Simulation summary

Task: estimate the MACE-MPA-0 (machine-learned potential) result for Ti5YHfSc (Amm2, #38).
Answer: unit cell volume 319.1 Å³, number of formula units Z 2 and volume per atom 19.95 Å³

Task: estimate the PET-OMAD-S (machine-learned potential) result for WRu (P4/nmm).
Answer: unit cell volume (Z = 2) 58.44 Å³

Q: What does PBEsol+D3(BJ) give for InAl2P3 (P6322, #182)?
A: The unit cell volume (Z = 2) is 204.9 Å³.

Task: estimate the PBEsol result for Ta2W (Fmmm).
Answer: unit cell volume (Z = 4) 202.8 Å³ and volume per atom 16.90 Å³

Q: What does r²SCAN give for Ni8MnY3 (R3m, #160)?
A: The unit cell volume (hexagonal axes) is 516.6 Å³ and the number of atoms in the cell is 36.

Q: What does PET-MAD-S 1.6+D3(BJ) (machine-learned potential) give for NaK5S3 (P-62m, #189)?
A: The unit cell volume (9 atoms) is 278.8 Å³ and the volume per atom is 30.98 Å³.

Q: What does PBEsol give for BaCaAuGa (R3m)?
A: The unit cell volume (hexagonal axes, Z = 3) is 392.3 Å³.

Task: estimate the r²SCAN result for Li2Ca2Ta3O10 (I4/mmm).
Answer: unit cell volume (34 atoms) 408.0 Å³

Task: estimate the r²SCAN result for Ni2AcLaO6 (R32, #155).
Answer: unit cell volume (hexagonal axes) 346.8 Å³ and number of formula units Z 3

Task: estimate the r2SCAN+D3(BJ)-ATM result for ordered Si0.5Sn0.5 (P63mc, #186).
Answer: unit cell volume (4 atoms) 107.7 Å³ and volume per atom 26.92 Å³

Task: estimate the PBEsol result for AuPtLaAg (R3m, #160).
Answer: unit cell volume (hexagonal axes) 258.9 Å³, number of formula units Z 3 and volume per atom 21.57 Å³

Q: What does PBE give for PbMgS2 (P4/mmm, #123)?
A: The unit cell volume is 92.68 Å³ and the number of formula units Z is 1.

Q: What does PET-OMat-S (machine-learned potential) give for γ′-Co3Ti?
A: The unit cell volume is 45.64 Å³ and the number of atoms in the cell is 4.

Task: estimate the WC result for BaTeSe2 (P4mm, #99).
Answer: unit cell volume (4 atoms) 123.3 Å³

Q: What does r²SCAN give for La2RuIr3Ga4 (P-4m2)?
A: The unit cell volume (10 atoms) is 189.9 Å³.

Task: estimate the PBEsol result for Zr4TiC2Se (P-6m2).
Answer: unit cell volume 132.0 Å³, number of formula units Z 1 and volume per atom 16.50 Å³

Task: estimate the HSE06 result for ordered Mg0.25Cd0.75S (I-42m, #121).
Answer: unit cell volume (16 atoms) 395.9 Å³

Task: estimate the r²SCAN result for SrZn2PAs (P4mm).
Answer: unit cell volume (Z = 1) 120.1 Å³

Q: What does r²SCAN give for chalcopyrite zinc silicon arsenide (I-42d, #122)?
A: The unit cell volume is 343.4 Å³ and the number of atoms in the cell is 16.

Task: estimate the PET-MAD-S 1.6 (machine-learned potential) result for TaTcIrAl (F-43m).
Answer: unit cell volume (16 atoms) 237.7 Å³

Task: estimate the r2SCAN+U result for CaYNiFeO6 (Pc).
Answer: unit cell volume 213.8 Å³ and number of formula units Z 2

Task: estimate the HSE06 result for ScAlSi2 (P-3m1).
Answer: unit cell volume (Z = 2) 141.8 Å³ and volume per atom 17.73 Å³

Task: estimate the PBEsol result for Zn2HgOs (I4/mmm, #139).
Answer: unit cell volume 119.4 Å³ and number of atoms in the cell 8

Q: What does GFN1-xTB (tight binding) give for Ge3Sn (P2/m, #10)?
A: The unit cell volume is 208.8 Å³ and the number of formula units Z is 2.

Task: estimate the r2SCAN+rVV10 result for Au5SbS4 (P4/mmm, #123).
Answer: unit cell volume 211.3 Å³ and number of atoms in the cell 10

Q: What does r2SCAN+rVV10 give for CoNiKTe2 (I-4m2, #119)?
A: The unit cell volume (Z = 2) is 237.2 Å³.

Task: estimate the HSE06 result for Cu2SiSe3 (Imm2).
Answer: unit cell volume 252.5 Å³ and number of formula units Z 2

Task: estimate the r²SCAN result for ordered CdS0.75Se0.25 (Pmm2, #25).
Answer: unit cell volume 209.7 Å³ and number of atoms in the cell 8

Q: What does r²SCAN give for Zr3NbAl2C2 (P3m1)?
A: The unit cell volume is 132.6 Å³ and the number of formula units Z is 1.

Task: estimate the r2SCAN+rVV10 result for AuBaLi2 (R3m, #160).
Answer: unit cell volume (hexagonal axes, Z = 3) 320.8 Å³

Task: estimate the PET-OMat-S (machine-learned potential) result for Y4Sb3Bi (Pm-3m).
Answer: unit cell volume (8 atoms) 242.9 Å³

Q: What does HSE06 give for BaAu2SiSe2Te2 (C2)?
A: The unit cell volume (16 atoms) is 499.8 Å³.